Computed values

Within PBEsol, Mg$_{2}$LaScMn$_{4}$Al$_{2}$ in C222, No. 21 is found to have a cell volume V (20 atoms) of 352.8 Å³.
LiMgN in Pnma, No. 62 was studied in r²SCAN+rVV10, where its cell volume V (12 atoms) equals 123.1 Å³.
Within r2SCAN, PmTiSbO$_{6}$ in P312, No. 149 is found to have a cell volume V of 117.9 Å³ and a number of atoms in the cell of 9.
Within PET-OMat-S+D3(BJ) (machine-learned potential), ordered Al$_{0.25}$Ga$_{0.75}$N in P3m1, No. 156 is found to have a cell volume V (8 atoms) of 89.85 Å³ and a volume per atom of 11.23 Å³.